Calculated properties

With PBEsol, we obtain for NaSr7O7F (P213) a conventional cell volume of 1066 Å³ and a number of atoms in the cell of 64. Calculations on SrP2Cr2O8 (P1, No. 1) with PBE+U yield a cell volume of 176.9 Å³ and a number of formula units Z of 1. Calculations on IrPd3Zn4 (P4/mmm) with r²SCAN yield a conventional cell volume (8 atoms) of 110.4 Å³ and a volume per atom of 13.80 Å³. With LDA, we obtain for MgZnO2 (Cm, No. 8) a unit cell volume of 279.3 Å³ and a number of formula units Z of 6. Calculations on V14MoRh (P4/mmm, No. 123) with r²SCAN yield a volume of the unit cell (16 atoms) of 213.9 Å³. With r²SCAN, we obtain for Ag8Zr (I4/mmm, No. 139) a unit cell volume (Z = 2) of 322.0 Å³. Calculations on CaIrBr6 (C2/m, No. 12) with r²SCAN+rVV10 yield a unit cell volume (Z = 2) of 531.8 Å³. Calculations on CuAlF6 (P21/c, No. 14) with r²SCAN+rVV10 yield a unit-cell volume (16 atoms) of 167.4 Å³. With SCAN, we obtain for KAg2PS4 (I-42m, No. 121) a unit cell volume of 358.6 Å³, a number of atoms in the cell of 16 and a volume per atom of 22.41 Å³. Calculations on ScHfN2 (R-3m, No. 166) with r²SCAN yield a unit cell volume (hexagonal axes) of 137.6 Å³ and a number of formula units Z of 3. With r²SCAN, we obtain for ZnSc8Hf3Ti4N16 (R3m, No. 160) a unit-cell volume (hexagonal axes) of 1040 Å³ and a number of formula units Z of 3. With HSE06, we obtain for V2TiO5 (Cmcm, No. 63) a volume of the conventional unit cell (Z = 4) of 362.7 Å³.